| Formula | Space group | Case | Functional | Result |
|---|---|---|---|---|
| KLiNp2Cl8 | P-1 | - | r2SCAN+U | minimum Li–Cl interatomic distance 2.56 Å; minimum Np–Cl interatomic distance 2.71 Å; minimum K–Cl interatomic distance 3.04 Å |
| rhombohedral intermetallic LaMgAu4Sn2 | #166 | - | r2SCAN | bare Drude plasma energy 4.31 eV; minimum Drude plasma frequency over polarization directions 3.65 eV; ħω of the lowest plasmon 12.06 eV; plasmonic quality factor −ε_1/ε_2 at 633 nm 0.31; fraction of incident sunlight absorbed by an opaque specimen 33 %; luminous transmittance of a 10 nm thick film 23 % |
| tetragonal intermetallic LaPd4Zn2 | #139 | - | LDA | formation energy from the elements -0.62 eV/atom |
| AlSb0.636P0.364 | F-43m | random alloy | r2SCAN+rVV10 | alloy mixing energy E_mix 49.6 meV/atom; ΔH_mix/[x(1 − x)] 0.429 eV per shared site; ρ_calc 3.75 g/cm³; (V − V_Vegard)/V_Vegard -0.5 % |